compound, space group, method, result
HfRh3, "Pm-3m, no. 221", DFT-r2SCAN, mean Bader charge on hafnium atoms 1.79 e; mean Bader charge on rhodium atoms -0.60 e
RbNa2AgBr4, "Cmcm, no. 63", r2SCAN+rVV10, mean Bader charge on rubidium atoms 0.84 e; mean Bader charge on sodium atoms 0.88 e; mean Bader charge on silver atoms 0.41 e; mean Bader charge on bromine atoms -0.75 e